Computed values

θ-TaN (P-6m2, #187), n-type carriers by HSE06 + SOC -> S (300 K, doping 1e+18 cm⁻³) 0 μV/K, S (300 K, doping 1e+19 cm⁻³) -20 μV/K, S (300 K, doping 1e+20 cm⁻³) -105 μV/K, S (300 K, doping 1e+21 cm⁻³) -38 μV/K
Cs2KAl3F12 (R-3m, #166), n-type carriers by r2SCAN + SOC -> S (300 K, doping 1e+18 cm⁻³) -404 μV/K, S (300 K, doping 1e+19 cm⁻³) -213 μV/K, S (300 K, doping 1e+20 cm⁻³) -68 μV/K
K2NiF4-type Sr2TiO4, hole carriers by HSE06 + SOC -> S (300 K, doping 1e+18 cm⁻³) 649 μV/K, S (300 K, doping 1e+19 cm⁻³) 451 μV/K, S (300 K, doping 1e+20 cm⁻³) 260 μV/K, S (300 K, doping 1e+21 cm⁻³) 115 μV/K
NaBa3BiO6 (R-3c, #167), hole carriers by r2SCAN + SOC -> S (300 K, doping 1e+18 cm⁻³) 692 μV/K, S (300 K, doping 1e+19 cm⁻³) 494 μV/K, S (300 K, doping 1e+20 cm⁻³) 298 μV/K, S (300 K, doping 1e+21 cm⁻³) 117 μV/K